Simulation summary

K2TiN2 (P-3m1), +2.4% biaxial strain in the (0001) plane / r2SCAN / density of states within about 0.2 eV of the Fermi energy 0.486 states/eV per atom / total energy per atom referenced to zero strain 11.58 meV atom⁻¹ / average in-plane stress (tensile positive) 4.030 GPa
monoclinic Sc4PAsBi2 (P2/m, no. 10) / OFR2 / density of states within about 0.2 eV of the Fermi energy 0.242 states/eV per atom
cubic MnFe2Si (Fm-3m, no. 225), sheared by +1.2% between the [110] and [001] axes / optB86b-vdW / density of states within about 0.2 eV of the Fermi energy 1.020 states/eV per atom / mean carrier speed at the Fermi energy 1.297 10⁵ m/s / electron spin polarization in an energy window around EF 98.43 % / maximum local spin moment 2.441 μB
tetragonal Ca2MgZnN (P4/mmm, no. 123) / r2SCAN+SOC / density of states within about 0.2 eV of the Fermi energy 0.538 states/eV per atom
rhombohedral SrPt2Al (R-3m, no. 166) / optB88-vdW / density of states within about 0.2 eV of the Fermi energy 0.359 states/eV per atom / mean carrier speed at the Fermi energy 6.037 10⁵ m/s
cubic Sc6Ga2N (Fm-3m, no. 225) / r2SCAN / density of states within about 0.2 eV of the Fermi energy 0.916 states/eV per atom / modulus of rigidity (Hill average) 54.63 GPa / Hill-averaged Young's modulus 134.8 GPa / c11 137.8 GPa / c12 57.74 GPa / c44 67.27 GPa
monoclinic KAgSbCl6 (C2, no. 5), keeping the KAgBiCl6 lattice / r2SCAN (remark: doubtful: the average over energy may be far from the value at the Fermi level itself, and can even change the other way) / density of states within about 0.2 eV of the Fermi energy 0.599 states/eV per atom
cubic CuPo (F-43m, no. 216) / TASK / density of states within about 0.2 eV of the Fermi energy 0.719 states/eV per atom / mean carrier speed at the Fermi energy 6.575 10⁵ m/s
W5Mo4 (C2/m), (100) surface, 4.7 Å film / r2SCAN / density of states within about 0.2 eV of the Fermi energy 1.173 states/eV per atom
tetragonal RbAuF4 (P4/mmm, no. 123), under 10 GPa / LDA / density of states within about 0.2 eV of the Fermi energy 0.151 states/eV per atom
W3Ta (Pm-3n) / MS2 (remark: doubtful) / density of states within about 0.2 eV of the Fermi energy 0.675 states/eV per atom
cubic TaCo2 (Fd-3m, no. 227), under uniaxial strain of -4.5% in the [111] direction, other dimensions fixed / HSE06 / density of states within about 0.2 eV of the Fermi energy 0.481 states/eV per atom / electron spin polarization in an energy window around EF 36.08 % / maximum local spin moment 1.660 μB
tetragonal Sc3HfCd4 (P4/mmm, no. 123) / r2SCAN / density of states within about 0.2 eV of the Fermi energy 0.882 states/eV per atom / modulus of rigidity (Hill average) 35.20 GPa / Hill-averaged Young's modulus 92.23 GPa / c11 98.49 GPa / c12 72.16 GPa / c13 72.11 GPa
rhombohedral Ru4NbC3N2 (R-3m, no. 166) / PBEsol / density of states within about 0.2 eV of the Fermi energy 0.830 states/eV per atom
tetragonal BaLaHf2O6 (P4/mmm, no. 123) / HSE06 / density of states within about 0.2 eV of the Fermi energy 0.278 states/eV per atom
Fe6AlGe (P-6m2), no spin / r2SCAN / density of states within about 0.2 eV of the Fermi energy 2.382 states/eV per atom / total energy with respect to the ferromagnetically initialised solution 852.9 meV per Fe atom